Simulation summary

Within HSE06, K2CaPbI6 [Fm-3m] is found to have a cell volume per atom of 49.0 Å3/atom.
Within r2SCAN, Ga3Rh2Ca3 [#62] is found to have a C44 of 20.1 GPa, a C55 of 24.8 GPa and a C66 of 26.5 GPa.